DFT results

- Mo3S2Te6W (Pm, monoclinic): rev-vdW-DF2 unit cell volume 283.3 Å³, number of atoms in the cell 12, volume per atom 23.61 Å³
- Li3La (Fm-3m): SCAN volume of the conventional unit cell 423.4 Å³, number of atoms in the cell 16, volume per atom 26.46 Å³
- Ba2O7Si2Zn (C2/c, monoclinic): PBE0 conventional cell volume 718.1 Å³, number of atoms in the cell 48, volume per atom 14.96 Å³
- GaO3Rb3 (C2/m, monoclinic): r2SCANh unit-cell volume (28 atoms) 556.9 Å³
- cesium lithium sulfate (Pnma, orthorhombic): DFT-PBEsol volume of the conventional unit cell 451.6 Å³, number of atoms in the cell 28
- CrCuV2 (P4/mmm, tetragonal): DFT-PBEsol unit cell volume 48.42 Å³, number of formula units Z 1, volume per atom 12.11 Å³
- TiPt2 (Cmcm): EAM (force field) unit cell volume (12 atoms) 189.4 Å³
- GaMnO5Sr2 (P1, triclinic): DFT (r2SCAN) conventional cell volume 239.8 Å³, number of atoms in the cell 18, volume per atom 13.32 Å³
- Pt3SSe3Te2 (Cm, monoclinic): rev-vdW-DF2 unit cell volume 390.8 Å³, number of atoms in the cell 18
- CaLaN (P4/nmm, tetragonal): DFT (r2SCAN) unit cell volume (6 atoms) 149.5 Å³, volume per atom 24.91 Å³
- N2O5Ti4 (I4cm, tetragonal): hybrid DFT (HSE06) volume of the conventional unit cell 846.9 Å³, number of atoms in the cell 88, volume per atom 9.624 Å³
- Sc4Zn11Zr9 (Cmmm, orthorhombic): DFT (r2SCAN) volume of the conventional unit cell (48 atoms) 904.8 Å³